{"formula": "orthorhombic NaRbTe3V", "sg": "Cmcm", "xc": "r2SCAN+rVV10", "nearest neighbours (V–Te) [Å]": 2.49, "nearest neighbours (Na–Te) [Å]": 3.00, "nearest neighbours (Rb–Te) [Å]": 3.75}
{"formula": "orthorhombic Ag2Se4TiTl2", "sg": "C222", "xc": "r2SCAN+rVV10", "nearest neighbours (Ti–Se) [Å]": 2.43, "nearest neighbours (Ag–Se) [Å]": 2.62, "nearest neighbours (Tl–Se) [Å]": 3.36}
{"formula": "Cs2PoBr6", "sg": "Fm-3m", "xc": "r2SCAN+rVV10", "nearest neighbours (Po–Br) [Å]": 2.77, "nearest neighbours (Cs–Br) [Å]": 3.87}
{"formula": "monoclinic Cr5InSe8", "sg": "Cm", "xc": "DFT (r2SCAN)", "nearest neighbours (Cr–Se) [Å]": 2.48, "nearest neighbours (In–Se) [Å]": 3.26}
{"formula": "monoclinic P6Ra3Si4", "sg": "P21/m", "xc": "r2SCAN+rVV10", "nearest neighbours (Si–P) [Å]": 2.24, "nearest neighbours (Ra–P) [Å]": 3.25}
{"formula": "Sr2Au3Al6", "sg": "P-62m", "xc": "DFT (r2SCAN)", "nearest neighbours (Au–Al) [Å]": 2.56, "nearest neighbours (Sr–Au) [Å]": 3.31}
{"formula": "BaLaCuS3", "sg": "Pnma", "xc": "r2SCAN+rVV10", "nearest neighbours (Cu–S) [Å]": 2.33, "nearest neighbours (La–S) [Å]": 2.85, "nearest neighbours (Ba–S) [Å]": 3.17}
{"formula": "trigonal As2MgPbZn", "sg": "P3m1", "xc": "DFT (r2SCAN)", "nearest neighbours (Zn–As) [Å]": 2.59, "nearest neighbours (Mg–As) [Å]": 2.62, "nearest neighbours (Pb–As) [Å]": 3.11}
{"formula": "rhombohedral AlAu6Mg8", "sg": "R-3", "xc": "DFT (r2SCAN)", "nearest neighbours (Au–Al) [Å]": 2.67, "nearest neighbours (Mg–Au) [Å]": 2.76}
{"formula": "tetragonal AsNi14V", "sg": "P4/mmm", "xc": "DFT (r2SCAN)", "nearest neighbours (Ni–Ni) [Å]": 2.46, "nearest neighbours (V–Ni) [Å]": 2.48, "nearest neighbours (Ni–As) [Å]": 2.49}
{"formula": "orthorhombic F11FeZr2", "sg": "Ibam", "xc": "r2SCAN+U", "nearest neighbours (Fe–F) [Å]": 1.89, "nearest neighbours (Zr–F) [Å]": 1.96}
{"formula": "orthorhombic SeSi2", "sg": "Cmcm", "xc": "r2SCAN+rVV10", "nearest neighbours (Si–Si) [Å]": 2.31, "nearest neighbours (Si–Se) [Å]": 2.32}